{"compound": "orthorhombic SiSSe", "space_group": "I2_12_12_1, orthorhombic", "method": "PET-MAD-S 1.6 (machine-learned potential)", "unit-cell volume (Z = 4) [Å³]": 291.4}
{"compound": "monoclinic HfZrSe2Te2", "space_group": "P2/m, monoclinic", "method": "r²SCAN+D3(BJ)", "unit cell volume [Å³]": 170.3, "number of formula units Z": 1, "volume per atom [Å³]": 28.38}
{"compound": "Hf6N", "space_group": "P-31m", "method": "r2SCAN", "unit cell volume [Å³]": 137.1, "number of formula units Z": 1}
{"compound": "monoclinic ordered Mg0.75Zn0.25Se", "space_group": "Cm, monoclinic", "method": "HSEsol", "unit-cell volume [Å³]": 399.5, "number of atoms in the cell": 16}
{"compound": "MgAgAs-type ErNiSb", "method": "PET-OMat-S (machine-learned potential)", "unit-cell volume [Å³]": 251.1, "number of formula units Z": 4}
{"compound": "hexagonal Ca2CuSnGeAs", "space_group": "P6_3mc, hexagonal", "method": "r2SCAN", "conventional cell volume [Å³]": 284.0, "number of formula units Z": 2}
{"compound": "orthorhombic VCr3", "space_group": "Immm, orthorhombic", "method": "HSE06", "volume of the unit cell [Å³]": 91.84, "number of formula units Z": 2}
{"compound": "rhombohedral NbAu3", "space_group": "R-3m, rhombohedral", "method": "PBEsol", "unit cell volume (hexagonal axes, Z = 3) [Å³]": 208.4, "volume per atom [Å³]": 17.37}
{"compound": "monoclinic ScOF", "space_group": "P21/c", "method": "r2SCAN", "volume of the conventional unit cell [Å³]": 137.2, "number of atoms in the cell": 12}
{"compound": "Cs3VO4", "space_group": "Imm2", "method": "HISS", "conventional cell volume (Z = 2) [Å³]": 382.2}
{"compound": "tetragonal KRbSeBr6", "space_group": "I-4m2, tetragonal", "method": "PBE", "volume of the unit cell [Å³]": 625.4, "number of formula units Z": 2}
{"compound": "Ga2AlIn2As5", "space_group": "R3m", "method": "PET-OMat-S (machine-learned potential)", "unit cell volume (hexagonal axes) [Å³]": 781.4, "number of atoms in the cell": 30, "volume per atom [Å³]": 26.05}
{"compound": "monoclinic Ga3AlB2N6", "space_group": "Cm, monoclinic", "method": "r2SCAN", "unit cell volume [Å³]": 224.2, "number of formula units Z": 2}
{"compound": "tetragonal Cu3GaS4", "space_group": "I-42m, tetragonal", "method": "PBEsol", "volume of the unit cell [Å³]": 281.0, "number of formula units Z": 2}
{"compound": "tetragonal Ba3Hf2Se7", "space_group": "I4/mmm, tetragonal", "method": "PBEsol", "cell volume V (24 atoms) [Å³]": 695.2}
{"compound": "monoclinic IrAl3", "space_group": "C2/m, monoclinic", "method": "CHGNet 0.3.0 (machine-learned potential)", "unit cell volume [Å³]": 118.8, "number of formula units Z": 2, "volume per atom [Å³]": 14.85}